{"compound": "tetragonal lead tellurite", "method": "DFT (r2SCAN)", "powder d [pm/V]": 1.03, "largest d with pump and harmonic polarised alike [pm/V]": 1.22, "Miller ratio [pm/V]": 0.017}
{"compound": "C4H8N4O2", "space_group": "P-1", "method": "r2SCAN+rVV10", "electrons per atom (filled shells, N 2p)": 4.0, "band centre from the valence band top (filled shells, N 2p) [eV]": -5.37}